First-principles data

At the r2SCAN meta-GGA level, orthorhombic intermetallic Hf<sub>5</sub>Zr<sub>5</sub>Sn<sub>6</sub> (space group Amm2) shows an energy above hull of 0.0 meV/atom, a cohesive energy of 5.53 eV/atom, a states at Fermi level of 0.48 per eV per atom, an unenhanced Sommerfeld coefficient of 18.1 mJ/(mol K²), a density of 9.59 g/cm³ and a formation energy with spin-orbit coupling of -0.547 eV/atom. According to r2SCAN meta-GGA, Y2IrCu3Ga4 (space group P-4m2) has an energy above hull of 30 meV/atom, a cohesive energy of 4.40 eV/atom, a states at Fermi level of 0.46 per eV per atom, an unenhanced Sommerfeld coefficient of 10.9 mJ/(mol K²), a density of 8.23 g/cm³ and a formation energy with spin-orbit coupling of -0.559 eV/atom. At the r2SCAN+rVV10 level, Hg2ZnTe3 (space group Cc) shows a vibrational entropy (50 K) of 76.2 J/(mol K), a vibrational entropy (100 K) of 148.2 J/(mol K), a vibrational entropy (200 K) of 241.2 J/(mol K), a vibrational entropy (298 K) of 298.8 J/(mol K), a vibrational entropy (600 K) of 402.0 J/(mol K) and a vibrational entropy (1000 K) of 478.2 J/(mol K). According to r2SCAN meta-GGA, cubic intermetallic CuSn<sub>2</sub> (space group Fm-3m) has an energy above hull of 92 meV/atom, a cohesive energy of 3.38 eV/atom, a states at Fermi level of 0.36 per eV per atom, an unenhanced Sommerfeld coefficient of 2.55 mJ/(mol K²), a density of 7.53 g/cm³ and a formation energy with spin-orbit coupling of 0.096 eV/atom. At the r2SCAN meta-GGA level, orthorhombic intermetallic Ca<sub>3</sub>LaAg<sub>2</sub> (space group Pmc2<sub>1</sub>) shows an energy above hull of 47 meV/atom, a cohesive energy of 2.83 eV/atom, a states at Fermi level of 1.02 per eV per atom, an unenhanced Sommerfeld coefficient of 14.46 mJ/(mol K²) and a density of 4.28 g/cm³. According to GGA-PBEsol, rhombohedral gallium aluminum telluride (GaAlTe<sub>3</sub>) (space group R32) has a lowest optical phonon at the zone centre (negative if imaginary) of 48.43 cm⁻¹, a mean linear thermal expansion coefficient at 300 K of 13.03 10⁻⁶/K, a mean Grüneisen parameter at 300 K of 1.471, a heat capacity at constant pressure at 300 K of 122.50 J/(mol K) and an entropy at 298.15 K of 207.55 J/(mol K). According to r2SCAN meta-GGA, Ba2Zn4SnSi3 (space group P-4m2) has an energy above hull of 45 meV/atom, a cohesive energy of 3.06 eV/atom, a states at Fermi level of 0.15 per eV per atom, an unenhanced Sommerfeld coefficient of 3.6 mJ/(mol K²), a density of 5.65 g/cm³ and a formation energy with spin-orbit coupling of -0.337 eV/atom. At the r2SCAN meta-GGA level, cubic intermetallic CoZn<sub>6</sub> (space group Fm-3m) shows an energy above hull of 58 meV/atom, a cohesive energy of 1.94 eV/atom, a states at Fermi level of 0.38 per eV per atom, an unenhanced Sommerfeld coefficient of 6.23 mJ/(mol K²) and a density of 7.55 g/cm³. At the r2SCAN meta-GGA level, orthorhombic barium zinc germanide (Ba<sub>2</sub>Zn<sub>3</sub>Ge) (space group Fmmm) shows an energy above hull of 58 meV/atom, a cohesive energy of 2.44 eV/atom, a states at Fermi level of 0.37 per eV per atom, an unenhanced Sommerfeld coefficient of 5.28 mJ/(mol K²) and a density of 5.36 g/cm³. According to r2SCAN, harmonic, at constant volume, B20 RuGe (space group P213) (element: Ge) has a harmonic heat capacity at 298 K by r2SCAN of 46.0 J/(mol K). According to PBEsol+DMFT, tetragonal intermetallic Ta<sub>8</sub>Rh (space group I4/mmm) has an electronic heat capacity coefficient γ of 18.648 mJ/(mol K²). At the r2SCAN meta-GGA level, hexagonal manganese iron nitride (Mn<sub>3</sub>FeN<sub>3</sub>) (space group P6<sub>3</sub>/mmc) shows an energy above hull of 90 meV/atom, a cohesive energy of 4.52 eV/atom, a states at Fermi level of 0.33 per eV per atom, an unenhanced Sommerfeld coefficient of 5.46 mJ/(mol K²) and a density of 5.36 g/cm³.